Simulation summary

formula	space group	functional	result
SrIrO4	Pbcm	r2SCAN	rms displacement at 298 K (Sr, a) 0.088 Å; rms displacement at 298 K (Sr, b) 0.078 Å; rms displacement at 298 K (Sr, c) 0.082 Å; rms displacement at 298 K (Ir, a) 0.059 Å; rms displacement at 298 K (Ir, b) 0.055 Å; rms displacement at 298 K (Ir, c) 0.053 Å
tetragonal Zn2AuGaTe4	I-42m	r2SCAN+rVV10	rms displacement at 298 K (Te, c) 0.112 Å; rms displacement at 298 K (Te, perpendicular to c) 0.110 Å
monoclinic Cu2ZnSiSe3S	Cm	r2SCAN	rms displacement at 298 K (Cu, a) 0.130 Å; rms displacement at 298 K (Cu, b) 0.123 Å; rms displacement at 298 K (Cu, c) 0.125 Å; rms displacement at 298 K (Zn, a) 0.115 Å; rms displacement at 298 K (Zn, b) 0.109 Å; rms displacement at 298 K (Zn, c) 0.116 Å
rhombohedral Sr6CaSn(BO3)6	R-3	r2SCAN	rms displacement at 298 K (B, c) 0.077 Å; rms displacement at 298 K (B, perpendicular to c) 0.081 Å; rms displacement at 298 K (O, c) 0.089 Å; rms displacement at 298 K (O, perpendicular to c) 0.098 Å
monoclinic Fe6Ge5	C2/m	r2SCAN	rms displacement at 298 K (Fe, a) 0.081 Å; rms displacement at 298 K (Fe, b) 0.076 Å; rms displacement at 298 K (Fe, c) 0.082 Å; rms displacement at 298 K (Ge, a) 0.083 Å; rms displacement at 298 K (Ge, b) 0.076 Å; rms displacement at 298 K (Ge, c) 0.082 Å
monoclinic NbVO4	P2/c	r2SCAN+U	rms displacement at 298 K (Nb, a) 0.063 Å; rms displacement at 298 K (Nb, b) 0.059 Å; rms displacement at 298 K (Nb, c) 0.057 Å; rms displacement at 298 K (V, a) 0.061 Å; rms displacement at 298 K (V, b) 0.064 Å; rms displacement at 298 K (V, c) 0.059 Å
monoclinic RhSbS4	C2/m	r2SCAN+rVV10	rms displacement at 298 K (Rh, a) 0.081 Å; rms displacement at 298 K (Rh, b) 0.060 Å; rms displacement at 298 K (Rh, c) 0.061 Å; rms displacement at 298 K (Sb, a) 0.103 Å; rms displacement at 298 K (Sb, b) 0.067 Å; rms displacement at 298 K (Sb, c) 0.068 Å
rhombohedral Ag6TeO6	R-3	r2SCAN	rms displacement at 298 K (Ag, c) 0.153 Å; rms displacement at 298 K (Ag, perpendicular to c) 0.170 Å; rms displacement at 298 K (Te, c) 0.110 Å; rms displacement at 298 K (Te, perpendicular to c) 0.115 Å; rms displacement at 298 K (O, c) 0.130 Å; rms displacement at 298 K (O, perpendicular to c) 0.137 Å
alpha-Gd2S3	-	r2SCAN	rms displacement at 298 K (Gd, a) 0.087 Å; rms displacement at 298 K (Gd, b) 0.075 Å; rms displacement at 298 K (Gd, c) 0.086 Å; rms displacement at 298 K (S, a) 0.087 Å; rms displacement at 298 K (S, b) 0.085 Å; rms displacement at 298 K (S, c) 0.086 Å
CrPSe2S2	C2/m	r2SCAN+rVV10	rms displacement at 298 K (Se, a) 0.090 Å; rms displacement at 298 K (Se, b) 0.095 Å; rms displacement at 298 K (Se, c) 0.110 Å; rms displacement at 298 K (S, a) 0.110 Å; rms displacement at 298 K (S, b) 0.112 Å; rms displacement at 298 K (S, c) 0.124 Å
tetragonal ordered Sr0.2Ca0.8Te	I4/mmm	r2SCAN+rVV10	rms displacement at 298 K (Sr, c) 0.109 Å; rms displacement at 298 K (Sr, perpendicular to c) 0.097 Å; rms displacement at 298 K (Ca, c) 0.109 Å; rms displacement at 298 K (Ca, perpendicular to c) 0.113 Å; rms displacement at 298 K (Te, c) 0.100 Å; rms displacement at 298 K (Te, perpendicular to c) 0.102 Å
hexagonal Zn2Mo3O8	P6_3mc	r2SCAN+U	rms displacement at 298 K (Zn, c) 0.068 Å; rms displacement at 298 K (Zn, perpendicular to c) 0.076 Å; rms displacement at 298 K (Mo, c) 0.059 Å; rms displacement at 298 K (Mo, perpendicular to c) 0.053 Å; rms displacement at 298 K (O, c) 0.073 Å; rms displacement at 298 K (O, perpendicular to c) 0.070 Å
monoclinic C3H5AgOS2	P2_1/c	r2SCAN+rVV10	rms displacement at 298 K (Ag, a) 0.184 Å; rms displacement at 298 K (Ag, b) 0.165 Å; rms displacement at 298 K (Ag, c) 0.173 Å; rms displacement at 298 K (H, a) 0.248 Å; rms displacement at 298 K (H, b) 0.232 Å; rms displacement at 298 K (H, c) 0.253 Å
tetragonal BaPr2CoS5	I4/mcm	r2SCAN	rms displacement at 298 K (S, c) 0.099 Å; rms displacement at 298 K (S, perpendicular to c) 0.102 Å
CaTi2O4-type MgCr2O4	-	r2SCAN+U	rms displacement at 298 K (O, a) 0.065 Å; rms displacement at 298 K (O, b) 0.064 Å; rms displacement at 298 K (O, c) 0.071 Å
orthorhombic YAsTe	Pnma	r2SCAN+rVV10	rms displacement at 298 K (Y, a) 0.078 Å; rms displacement at 298 K (Y, b) 0.076 Å; rms displacement at 298 K (Y, c) 0.083 Å; rms displacement at 298 K (As, a) 0.088 Å; rms displacement at 298 K (As, b) 0.083 Å; rms displacement at 298 K (As, c) 0.079 Å
monoclinic TlBaAsS4	P2_1/m	r2SCAN+rVV10	rms displacement at 298 K (As, a) 0.127 Å; rms displacement at 298 K (As, b) 0.113 Å; rms displacement at 298 K (As, c) 0.131 Å; rms displacement at 298 K (S, a) 0.149 Å; rms displacement at 298 K (S, b) 0.143 Å; rms displacement at 298 K (S, c) 0.145 Å
rhombohedral FeGa	R-3m	r2SCAN	rms displacement at 298 K (Fe, c) 0.077 Å; rms displacement at 298 K (Fe, perpendicular to c) 0.077 Å; rms displacement at 298 K (Ga, c) 0.090 Å; rms displacement at 298 K (Ga, perpendicular to c) 0.091 Å
beta1-K2ThF6	-	r2SCAN	rms displacement at 298 K (K, c) 0.154 Å; rms displacement at 298 K (K, perpendicular to c) 0.113 Å; rms displacement at 298 K (Th, c) 0.070 Å; rms displacement at 298 K (Th, perpendicular to c) 0.090 Å; rms displacement at 298 K (F, c) 0.115 Å; rms displacement at 298 K (F, perpendicular to c) 0.121 Å
triclinic FeVO4·H2O	P-1	r2SCAN+U	rms displacement at 298 K (Fe, a) 0.078 Å; rms displacement at 298 K (Fe, b) 0.079 Å; rms displacement at 298 K (Fe, c) 0.078 Å; rms displacement at 298 K (V, a) 0.074 Å; rms displacement at 298 K (V, b) 0.070 Å; rms displacement at 298 K (V, c) 0.072 Å
triclinic CaVP2O7	P-1	r2SCAN+U	rms displacement at 298 K (Ca, a) 0.112 Å; rms displacement at 298 K (Ca, b) 0.083 Å; rms displacement at 298 K (Ca, c) 0.102 Å; rms displacement at 298 K (V, a) 0.073 Å; rms displacement at 298 K (V, b) 0.072 Å; rms displacement at 298 K (V, c) 0.069 Å
EuFe2As2	I4/mmm	r2SCAN	rms displacement at 298 K (Eu, c) 0.126 Å; rms displacement at 298 K (Eu, perpendicular to c) 0.100 Å; rms displacement at 298 K (Fe, c) 0.108 Å; rms displacement at 298 K (Fe, perpendicular to c) 0.091 Å; rms displacement at 298 K (As, c) 0.101 Å; rms displacement at 298 K (As, perpendicular to c) 0.093 Å
monoclinic Cs6Cr2O7	P2_1/c	r2SCAN+U	rms displacement at 298 K (O, a) 0.153 Å; rms displacement at 298 K (O, b) 0.139 Å; rms displacement at 298 K (O, c) 0.162 Å
tetragonal PdAlCr4S8	I-4m2	r2SCAN	rms displacement at 298 K (S, c) 0.081 Å; rms displacement at 298 K (S, perpendicular to c) 0.079 Å
triclinic FrCmCl4	P-1	r2SCAN+rVV10	rms displacement at 298 K (Fr, a) 0.201 Å; rms displacement at 298 K (Fr, b) 0.156 Å; rms displacement at 298 K (Fr, c) 0.142 Å; rms displacement at 298 K (Cm, a) 0.137 Å; rms displacement at 298 K (Cm, b) 0.119 Å; rms displacement at 298 K (Cm, c) 0.122 Å
Y2GeO5	Pnma	r2SCAN	rms displacement at 298 K (Y, a) 0.066 Å; rms displacement at 298 K (Y, b) 0.059 Å; rms displacement at 298 K (Y, c) 0.066 Å; rms displacement at 298 K (Ge, a) 0.057 Å; rms displacement at 298 K (Ge, b) 0.062 Å; rms displacement at 298 K (Ge, c) 0.056 Å
orthorhombic BaCaZnBi2	Cmc2_1	r2SCAN+rVV10	rms displacement at 298 K (Zn, a) 0.115 Å; rms displacement at 298 K (Zn, b) 0.126 Å; rms displacement at 298 K (Zn, c) 0.141 Å; rms displacement at 298 K (Bi, a) 0.096 Å; rms displacement at 298 K (Bi, b) 0.104 Å; rms displacement at 298 K (Bi, c) 0.117 Å
K2PbCu(NO2)6	Fmmm	r2SCAN	rms displacement at 298 K (K, a) 0.209 Å; rms displacement at 298 K (K, b) 0.205 Å; rms displacement at 298 K (K, c) 0.236 Å; rms displacement at 298 K (Pb, a) 0.112 Å; rms displacement at 298 K (Pb, b) 0.112 Å; rms displacement at 298 K (Pb, c) 0.117 Å
monoclinic Ga2TeSe2	Cc	r2SCAN+rVV10	rms displacement at 298 K (Ga, a) 0.113 Å; rms displacement at 298 K (Ga, b) 0.114 Å; rms displacement at 298 K (Ga, c) 0.111 Å; rms displacement at 298 K (Te, a) 0.113 Å; rms displacement at 298 K (Te, b) 0.107 Å; rms displacement at 298 K (Te, c) 0.102 Å
NaLi3GeO4	I41/a	r2SCAN	rms displacement at 298 K (Na, c) 0.158 Å; rms displacement at 298 K (Na, perpendicular to c) 0.126 Å; rms displacement at 298 K (Li, c) 0.103 Å; rms displacement at 298 K (Li, perpendicular to c) 0.115 Å; rms displacement at 298 K (Ge, c) 0.074 Å; rms displacement at 298 K (Ge, perpendicular to c) 0.074 Å
rhombohedral Tb(HCO2)3	R3m	r2SCAN	rms displacement at 298 K (O, c) 0.096 Å; rms displacement at 298 K (O, perpendicular to c) 0.112 Å
orthorhombic K2CrCl5·H2O	Pnma	r2SCAN+U	rms displacement at 298 K (Cl, a) 0.173 Å; rms displacement at 298 K (Cl, b) 0.160 Å; rms displacement at 298 K (Cl, c) 0.166 Å